Cd-Ir-Sn compound CdIr2Sn2 (P-3m1, trigonal), (0001)-plane biaxial strain: +3% | PBEsol+SOC | density of states within about 0.2 eV of the Fermi level 0.541 states/eV per atom
6R-TaSe2, (0001)-plane biaxial strain: -0.5% | LDA | density of states within about 0.2 eV of the Fermi level 0.637 states/eV per atom
Zr-Ni-Au compound Zr2NiAu3 (P4mm, tetragonal) | r²SCAN | density of states within about 0.2 eV of the Fermi level 0.383 states/eV per atom
LaCuGe (lanthanum copper germanide) (P63/mmc, hexagonal) | r²SCAN-L | density of states within about 0.2 eV of the Fermi level 0.291 states/eV per atom